Simulation summary

When Y3Ir2Zn (space group #123) is calculated with r2SCAN, the ρλ along the worst axis is 22.6 ×10⁻¹⁶ Ω m². We ran PBEsol on CsPbSb (space group #160) and found that its C13 is 13.05 GPa, its C33 is 30.03 GPa, its C44 is 12.13 GPa, its isotropic Poisson ratio (VRH) is 0.288, its longitudinal wave speed cL in a polycrystal is 2.345 km/s and its polycrystalline shear wave velocity is 1.280 km/s. When LiHSe (space group Cc) (+0.8% uniaxial strain along [001]) is calculated with PET-OMat-S (machine-learned potential), the lowest zone-centre optic mode frequency (negative when imaginary) is 71.85 1/cm. When Bi incorporated on the Mg sublattice in B8 MgTe (1 in 24) is calculated with r2SCAN, the length of lattice vector a is 4.222 Å, the lattice parameter c is 6.934 Å, the avg. dopant–NN distance (6 neighbors) is 3.099 Å and the lattice volume change on a per-atom basis is 1.683 %. When BaY2O2 (space group #139) is calculated with r2SCAN+rVV10, the bulk modulus B0 is 36 GPa. When Sr4Ca3Zn2 (space group #12) is calculated with r2SCAN, the nearest-neighbour Ca–Zn distance is 3.06 Å and the nearest-neighbour Sr–Zn distance is 3.27 Å. We ran r2SCAN+U on Ba3Fe2GaO9 (space group #164) and found that its nearest-neighbour Fe–O distance is 1.93 Å, its nearest-neighbour Ga–O distance is 2.02 Å and its nearest-neighbour Ba–O distance is 2.79 Å. When CsTl2ScF6 (space group #14) is calculated with r2SCAN, the mean Cs Bader volume is 35.6 Å3, the mean Tl Bader volume is 30.9 Å3, the mean Sc Bader volume is 8.1 Å3 and the mean F Bader volume is 16.5 Å3. We ran r2SCAN+rVV10 on the (110) surface of Co3CuAl4 (space group P4/mmm) (6.0 Å film) and found that its density of states within about 0.2 eV of the Fermi energy is 0.691 states/eV per atom. When BaIrNiAs2 (space group #119) is calculated with PBEsol, the lowest zone-centre optic mode frequency (negative when imaginary) is 80.79 1/cm. We ran r2SCAN on Mn2FeGeN (space group #123) and found that its Re(ε) at 633 nm is -1.0 and its imaginary part of the dielectric function at 633 nm is 19. We ran r2SCAN on La2Ni2Zn (space group #71) and found that its magnetic moment per atom is 0.00 μB/atom.